Crystal & Space group & Case & Theory & Remark & Result \\
\hline
V$_2$CrRb$_3$O$_8$ & P-3m1 & - & r²SCAN+U & - & mean atomic volume 16 Å^3/atom \\
Y$_3$N$_2$S & P-3m1 & - & r²SCAN, from the optical spectrum & - & ω$_p$,intra 3.66 eV \\
AlPdYb & Pnma & - & DFT-r2SCAN & - & hyperbolic bandwidth 0.00 eV; average interband ε₂ between 800 and 2500 nm 47 \\
Sn2S3Se & Pmn21 & - & r²SCAN+rVV10 & doubtful: it includes the strain energy of another functional's geometry & ΔH$_f$ -0.6 eV per atom \\
Cu$_4$BiO$_4$ & P1 & - & r²SCAN+rVV10 & - & mean atomic volume 13 Å^3/atom \\
Ga$_3$KFr$_2$F$_{12}$ & R-3m & - & DFT-r2SCAN & - & in-plane electron effective mass m*$_{ab}$ 0.47 m₀; electron effective mass along the c axis 0.53 m₀ \\
amorphous Al61Mg23B16 oxynitride with 47% N & - & - & r²SCAN+rVV10 & a learned potential made the glass & mean Born charge of Al 2.60 e; mean Born charge of B 1.84 e; mean Born charge of Mg 2.03 e; mean Born charge of N -2.23 e; mean Born charge of O -1.96 e \\
Sc4Ir3Ag & P4/mmm & 193Ir Mössbauer spectrum & DFT-r2SCAN & - & mean isomer shift δ with respect to metallic iridium 1.28 mm/s \\
BiAgTeSe & P6$_3$mc & - & DFT-HSE06 & - & calculated minimum direct band gap 1.29 eV; calculated band gap with SOC 0.44 eV; calculated lowest direct bandgap including spin-orbit interaction 0.44 eV \\
CrAlS$_3$ & Pnma & - & DFT-r2SCAN & - & electron effective mass m* 2.10 m₀ \\
IrCoLaO$_6$ & P312 & - & DFT-HSE06 & - & calculated bandgap energy 1.7 eV \\
Os$_2$Ba$_6$ON$_6$ & R-3 & - & DFT-r2SCAN & - & u$_{rms}$,∥c(Ba, 298 K) 0.117 Å; u$_{rms}$ of Ba perpendicular to c at 298 K 0.102 Å; u$_{rms}$,∥c(Os, 298 K) 0.094 Å; u$_{rms}$ of Os perpendicular to c at 298 K 0.077 Å; u$_{rms}$,∥c(O, 298 K) 0.116 Å; u$_{rms}$ of O perpendicular to c at 298 K 0.105 Å \\
R-3m Sr3P2O8(0001) on C2/c CaAl4O7(100) & - & - & r²SCAN+rVV10 with HSE06 band edges & - & valence band offset of Sr$_3$P$_2$O$_8$ with respect to CaAl$_4$O$_7$ 0.44 eV; conduction band offset of Sr$_3$P$_2$O$_8$ with respect to CaAl$_4$O$_7$ 2.10 eV \\
CrAs$_2$ & C2/m & under uniaxial strain of +3% in the [001] direction & HSEsol & - & calculated bandgap energy 0.0 eV \\
Al$_2$GeO$_4$F$_2$ & Pnma & temp. 300 K & DFT-r2SCAN & - & median free path ℓ of the phonons that carry heat 90 nm; median group speed of heat-conducting phonon modes 4.4 km/s; median relaxation time of heat-carrying phonons 19 ps \\
Cd$_2$Zr & I4/mmm & - & DFT-PBEsol & - & volumetric mass density 8.57 g/cc; E$_{hull}$ (compound itself excluded from the hull) -6 meV/atom; density of states at the Fermi level 0.61 per eV per atom \\
VLa$_2$O$_5$ & P2$_1$/m & - & r²SCAN+U & - & largest atom-resolved magnetic moment 0.73 Bohr magnetons; μ_0M_s 0.00 T; ferromagnetic stabilization energy relative to the lowest competing magnetic order -10 meV per magnetic atom \\
Ta$_2$Ti$_2$C$_3$ & C2/m & - & DFT-r2SCAN & - & average Bader volume per Ti atom 8.7 Å3; average Bader volume per Ta atom 14.8 Å3; average Bader volume per C atom 12.1 Å3 \\
Mg$_4$SiGeO$_8$ & P3m1 & - & SCAN+rVV10 & - & mean atomic volume 11 Å^3/atom \\
CuPt$_4$Y$_2$As$_3$ & P-4m2 & - & DFT-r2SCAN & - & spectral reflectance R(λ) at 450 nm 43 %; spectral reflectance R(λ) at 550 nm 44 %; spectral reflectance R(λ) at 633 nm 47 %; spectral reflectance R(λ) at 650 nm 47 % \\
CdTe(110) (F-43m) on BaAgSb(10-12) (P6$_3$/mmc) & - & - & r²SCAN+rVV10 with HSE06 band edges & - & valence band offset of CdTe with respect to BaAgSb -0.996 eV; conduction band offset of CdTe with respect to BaAgSb -0.0593 eV \\
PdNiO$_3$ & C2/c & - & r²SCAN+U & - & Ni–O nearest-neighbor distance 1.89 Å; Pd–O nearest-neighbor distance 1.96 Å \\
HgCu$_4$Er & F-43m & - & DFT-r2SCAN & - & G-modulus 56 GPa; E-modulus 145 GPa \\
Al$_2$In$_3$Sb$_3$As$_2$ & Cm & at p = 1 GPa & DFT-HSE06 & - & calculated bandgap energy 0.9 eV \\